Calculated properties

[DFT (r2SCAN)] AlNi8Zr3 in R3m: maximum ρλ over the transport axes = 17.5 ×10⁻¹⁶ Ω m², spin polarization of the current = 21 %
[DFT (r2SCAN)] Al5Ca2Pt3 in Cmc21: maximum ρλ over the transport axes = 40.8 ×10⁻¹⁶ Ω m²